Computed values

1. Cs2InAs in Amm2: optB88-vdW cell volume V (8 atoms) 344.4 Å³
2. Ti2NbSn in Ama2: DFT (PBEsol) cell volume V 281.9 Å³, number of formula units Z 4
3. LaInI in R-3m: DFT (r2SCAN) cell volume V (hexagonal axes) 684.9 Å³, number of formula units Z 6
4. hexagonal WO3 in P6/mmm: WC cell volume V (Z = 3) 180.4 Å³
5. BaPdSb in P-6m2: DFT (r2SCAN) cell volume V (3 atoms) 90.60 Å³
6. SrCa2WO6 in P-1: DFT (r2SCAN) cell volume V (20 atoms) 291.4 Å³
7. KLu2NbO6 in C2/m: hybrid DFT (HSE06) cell volume V (40 atoms) 540.5 Å³, volume per atom 13.51 Å³
8. RhCa₂Si₂ in C2/m: DFT (r2SCAN) cell volume V (Z = 4) 411.2 Å³, volume per atom 20.56 Å³
9. NaMnAs in P4/nmm: DFT (r2SCAN) cell volume V 122.6 Å³, number of atoms in the cell 6, volume per atom 20.43 Å³
10. ScF3 in Pm-3m: DFT (r2SCAN) cell volume V 65.48 Å³, number of formula units Z 1
11. Cu3Sc3SiSe8 in P-4: optPBE-vdW cell volume V (Z = 1) 381.8 Å³
12. CuSeO4 in Pnma: DFT (r2SCAN) cell volume V 297.8 Å³, number of formula units Z 4
13. Cd₃SeTe₂ in P31m: PBE+D3(BJ) cell volume V (12 atoms) 393.8 Å³
14. ramsdellite-type TiO₂: rigid-ion Morse (force field) cell volume V 136.4 Å³, number of formula units Z 4
15. Ni2GeSi in Pmm2: DFT (r2SCAN) cell volume V 48.74 Å³, number of atoms in the cell 4
16. Al₃PAs₂ in I-4m2: GFN1-xTB (tight binding) cell volume V 258.3 Å³, number of atoms in the cell 12
17. K₄IF₃ in Pm-3m: PBE+D3(BJ) cell volume V 226.8 Å³, number of atoms in the cell 8
18. HfGeCl₆ in R-3: r²SCAN+rVV10 cell volume V (hexagonal axes) 595.7 Å³, number of formula units Z 3, volume per atom 24.82 Å³
19. Pb₃IBrF₄ in I4mm: r²SCAN+rVV10 cell volume V (Z = 2) 390.1 Å³, volume per atom 21.67 Å³
20. Be in P6₃/mmc: DFT (r2SCAN) cell volume V 15.82 Å³, number of atoms in the cell 2
21. BeMgLaH₇ in P4₁: DFT (r2SCAN) cell volume V (Z = 4) 363.2 Å³, volume per atom 9.080 Å³
22. rock salt SnSb in Fm-3m: PET-OMat-S (machine-learned potential) cell volume V 236.0 Å³, number of atoms in the cell 8
23. Sn₃ZnO₆ in Ia-3: DFT (r2SCAN) cell volume V 1049 Å³, number of atoms in the cell 80
24. Sn₄Cu₄Y₃ in Immm: DFT (r2SCAN) cell volume V (Z = 2) 452.5 Å³
25. PbSbO₃ in Fm-3m: MACE-MPA-0 (machine-learned potential) (remark: doubtful) cell volume V 604.3 Å³, number of atoms in the cell 40, volume per atom 15.11 Å³
26. Al₂₀Ti₂Ba in Fd-3m: DFT (r2SCAN) cell volume V 3211 Å³, number of atoms in the cell 184
27. ThGd₂CaS₆ in Pmn2₁: DFT (r2SCAN) cell volume V 453.4 Å³, number of formula units Z 2, volume per atom 22.67 Å³
28. GaZn₂CuSr in Imm2: hybrid DFT (HSE06) cell volume V (Z = 2) 202.2 Å³
29. Mn₃WP₆O₂₄ in R3: r²SCAN+U cell volume V (hexagonal axes, Z = 3) 1250 Å³
30. BiAu₃ in I4/mmm: DFT (PBEsol) cell volume V (8 atoms) 158.0 Å³, volume per atom 19.74 Å³
31. CsBa2TcO6 in P21/c: DFT (r2SCAN) cell volume V (40 atoms) 692.4 Å³
32. Zn₅Mg₃O₈ in P3m1: DFT (r2SCAN) cell volume V (16 atoms) 188.9 Å³, volume per atom 11.81 Å³